{"formula": "trigonal HgCd2SSe2", "sg": "No. 156", "xc": "HSE06 hybrid DFT", "volume of the unit cell [Å³]": 167.7, "number of formula units Z": 1}
{"formula": "In", "sg": "Im-3m", "xc": "GGA-PBE", "volume of the unit cell [Å³]": 55.79, "number of atoms in the cell": 2}
{"formula": "orthorhombic VHgNa4O5", "sg": "No. 63", "xc": "PBE+U", "conventional cell volume (44 atoms) [Å³]": 634.9, "volume per atom [Å³]": 14.43}
{"formula": "MoAl5", "sg": "P321", "xc": "r2SCAN meta-GGA", "cell volume (60 atoms) [Å³]": 908.4}